Simulation summary

Calculations on CaMgSn₆ [No. 123] with r2SCAN yield a bare conduction-electron plasma energy E_p of 5.91 eV, a minimum Drude plasma frequency over polarization directions of 5.84 eV, a lowest plasmon energy of 13.13 eV, a Q_LSP (−ε′/ε″) at 633 nm of 1.9, a fraction of incident sunlight absorbed by an opaque specimen of 16 % and a light transmittance τ_v of a 10 nm layer of 18 %.
With r2SCAN, we obtain for anti-ThCr2Si2-type Er₂BiO₂ a ħω_p of 4.94 eV, a root-mean-square Fermi velocity of 12.8 ×10⁵ m/s, a ρλ of 25.7 ×10⁻¹⁶ Ω m², a minimum plasma frequency of 0.28 eV, a highest plasma frequency ω_p in any direction of 6.05 eV and a ρλ product along the best axis of 17.2 ×10⁻¹⁶ Ω m².
Calculations on SnB₄S₇ [No. 31] with r²SCAN shifted to the HSE06 gap yield a RI (long-wavelength limit) of 2.65, an ion-clamped dielectric constant of 7.05, an index of refraction at 589 nm of 2.81, a long-wavelength birefringence of 0.097, a birefringence (λ = 589 nm) of 0.138 and a V_d of 14.
With HSE06, we obtain for AgCdBi [No. 12] (on the lattice of AgZnBi) a theoretical band gap of 0.00 eV.
With r2SCAN, we obtain for CrAl12 [Im-3] a volume of 15.9 Å^3/atom.
Calculations on YCoP [No. 194] with r²SCAN with spin–orbit coupling yield a Co orbital magnetic moment (spin quantization axis along c) of 0.044 Bohr magnetons and a m_L(Co) with spins along the a direction of 0.051 Bohr magnetons.
Calculations on Ta₃Pt₄Cu [No. 47] (on the lattice of Ta3Ru4Cu) with PET-MAD-S 1.6 (machine-learned potential) yield a lowest q = 0 optical phonon frequency ν_opt (minus sign if imaginary) of -116.1 1/cm.
With r2SCAN, we obtain for ZrPtAl [No. 62] a D(E_F) with spin-orbit interaction of 0.51 per eV per atom and a cohesive energy with SOC of 5.91 eV per atom.
With a learned potential, at 300 K with vibrations, on a structure that the potential relaxed and DFT didn't, we obtain for Al₄B₆O₁₅ [No. 146] a vibrationally corrected equilibrium volume at room temperature (machine learning interatomic potential) of 9.78 Å^3/atom.
Calculations on ZnPbF₆ [No. 148] (+3% uniaxial strain along [1-100]) with PBEsol (remark: without LO-TO splitting) yield a highest Γ-point phonon frequency of 524 1/cm.
With r²SCAN+U, we obtain for dysprosium manganite [No. 62] a T_C without 4f moments of 98 K, a mean-field ordering temperature excluding 4f moments of 157 K, a Curie-Weiss temperature Θ_CW (4f moments not included) of 157 K, an energy span of the magnon dispersion of 42 meV, a stiffness constant D in the magnon dispersion E = Dq² of 36 meV Å² and an exchange stiffness of 1.0 pJ/m.
With r2SCAN, we obtain for Rb₂KPaF₈ [No. 119] a hole effective mass in the ab plane of 29 mₑ.
Calculations on Gd on 3C-SiC(001) with r2SCAN yield a specific interfacial energy of 0.81 J m⁻².
With r2SCAN, we obtain for Ca₂Rh₅GaP₂ [No. 127] an Im ε_inter at ħω = 0.5 eV of 37, an Im ε_inter at ħω = 0.75 eV of 32, an Im ε_inter at ħω = 1 eV of 31, an Im ε_inter at ħω = 1.25 eV of 24, an Im ε_inter at ħω = 1.5 eV of 21 and an Im ε_inter at ħω = 2 eV of 17.
Calculations on the Pt₄InSn(130) surface [No. 26] with r2SCAN yield a WF of 4.91 eV.
With r²SCAN+rVV10 with HSE06 band edges, we obtain for the tellurium self-interstitial in ordered Mg₀.₇₅Hg₀.₂₅Te [No. 215] an E_ZPL (electron capture, initial charge +1) of 1.35 eV, a relaxation energy for electron capture in charge state +1 of 0.54 eV, a PL peak position for radiative electron capture by the +1 charge state of 0.81 eV and a luminescence band width at room temperature for capture of an electron by the defect with charge +1 of 0.40 eV.